1. BaSiB2Se6 (space group P1): DFT-r2SCAN longitudinal piezoelectric e constant maximised over direction 0.60 C/m², maximum longitudinal piezoelectric strain coefficient 12.4 pC/N, maximum shear piezoelectric charge constant 24.6 pC/N, absolute value of the hydrostatic piezoelectric charge coefficient 5.3 pC/N, maximum longitudinal piezoelectric voltage coefficient 123 mV m/N, (k_t²)_max 3.9 %
2. cinnabar (HgS) (space group P3221): r2SCAN+rVV10 and r2SCAN longitudinal piezoelectric e constant maximised over direction 0.28 C/m², maximum longitudinal piezoelectric strain coefficient 17.7 pC/N, maximum shear piezoelectric charge constant 40.1 pC/N, absolute value of the hydrostatic piezoelectric charge coefficient 0.0 pC/N, maximum longitudinal piezoelectric voltage coefficient 121 mV m/N, (k_t²)_max 1.4 %
3. MoMg₂SrN₄ (space group Pmn2₁, No. 31): DFT-r2SCAN longitudinal piezoelectric e constant maximised over direction 0.76 C/m², maximum longitudinal piezoelectric strain coefficient 7.3 pC/N, maximum shear piezoelectric charge constant 17.3 pC/N, absolute value of the hydrostatic piezoelectric charge coefficient 2.0 pC/N, maximum longitudinal piezoelectric voltage coefficient 68.7 mV m/N, (k_t²)_max 3.3 %
4. chalcopyrite AlAgS₂: DFT-r2SCAN longitudinal piezoelectric e constant maximised over direction 0.31 C/m², maximum longitudinal piezoelectric strain coefficient 6.2 pC/N, maximum shear piezoelectric charge constant 13.5 pC/N, absolute value of the hydrostatic piezoelectric charge coefficient 0.0 pC/N, maximum longitudinal piezoelectric voltage coefficient 87.2 mV m/N, (k_t²)_max 1.3 %
5. AlIrFeZr (space group F4̄3m, No. 216): DFT-r2SCAN longitudinal piezoelectric e constant maximised over direction 0.54 C/m², maximum longitudinal piezoelectric strain coefficient 2.2 pC/N, maximum shear piezoelectric charge constant 3.9 pC/N, absolute value of the hydrostatic piezoelectric charge coefficient 0.0 pC/N, maximum longitudinal piezoelectric voltage coefficient 5.7 mV m/N, (k_t²)_max 0.2 %